With SevenNet-l3i5 (machine-learned potential), we obtain for NaRbK2OI2 in I4mm a lowest zone-center optical phonon frequency (negative if imaginary) of 19.72 cm^-1. Calculations on BaPt4O8 in R-3m with PET-OMat-S (machine-learned potential) yield a lowest zone-center optical phonon frequency (negative if imaginary) of -315.4 cm^-1. Calculations on MgCd4S5 in R3m with PET-OMAD-S (machine-learned potential) yield a lowest zone-center optical phonon frequency (negative if imaginary) of 28.61 cm^-1. Calculations on Cd4Zn3S7 in R3m with PBEsol yield a lowest zone-center optical phonon frequency (negative if imaginary) of 25.67 cm^-1. With PET-OMAD-S (machine-learned potential), we obtain for Cu2STe in I-42d a lowest zone-center optical phonon frequency (negative if imaginary) of 56.38 cm^-1. With r2SCAN, we obtain for alpha-gallium oxide (biaxially strained by +3% in the (10-10) plane) a lowest zone-center optical phonon frequency (negative if imaginary) of 141.2 cm^-1, an average lattice thermal conductivity at 300 K of 8.933 W m-1 K-1, a phonon thermal conductivity κph in the plane normal to c at 300 K of 8.377 W m-1 K-1, a c-axis κ_lat at 300 K of 10.05 W m-1 K-1 and an average lattice thermal conductivity of the isotopically pure crystal at 300 K of 8.975 W m-1 K-1. When unstrained Ga2O3 (β, C2/m) is measured, the thermal conductivity is 21 W/(m K). Calculations on VNbO4 in P-4m2 with PET-OMat-S (machine-learned potential) yield a lowest zone-center optical phonon frequency (negative if imaginary) of -65.52 cm^-1. Calculations on ScCo2Pb in Fm-3m with HSE06 (remark: doubtful) yield a lowest zone-center optical phonon frequency (negative if imaginary) of 140.9 cm^-1. Calculations on Cs3PS3 in R3m (-1.5% axial strain in the [1-100] direction) with r2SCAN yield a lowest zone-center optical phonon frequency (negative if imaginary) of 41.77 cm^-1, a mean electronic dielectric constant ε∞ of 3.710 and a long-wavelength index of refraction (isotropic average) of 1.926. Calculations on SnSi4O9 in C2 with MACE-MPA-0 (machine-learned potential) yield a lowest zone-center optical phonon frequency (negative if imaginary) of 42.60 cm^-1. With PET-OMAD-S (machine-learned potential), we obtain for ZrNi5 in Cmmm (+1.6% uniaxial strain along [010]) a lowest zone-center optical phonon frequency (negative if imaginary) of 137.8 cm^-1. With HSE06, we obtain for ZrCoCuZn in F-43m a lowest zone-center optical phonon frequency (negative if imaginary) of 159.1 cm^-1. With PBEsol, we obtain for PtTe2 (platinum ditelluride) in Fd-3m a lowest zone-center optical phonon frequency (negative if imaginary) of 49.13 cm^-1. Calculations on BeZn2Te3 in P3m1 (at 1.5 GPa) with PBEsol yield a lowest zone-center optical phonon frequency (negative if imaginary) of 34.67 cm^-1. Calculations on Mo3WN4 in P-6m2 (-0.8% axial strain in the [11-20] direction) with PBEsol yield a lowest zone-center optical phonon frequency (negative if imaginary) of 121.5 cm^-1. Calculations on LaScCS in R3m with PBEsol yield a lowest zone-center optical phonon frequency (negative if imaginary) of 128.4 cm^-1.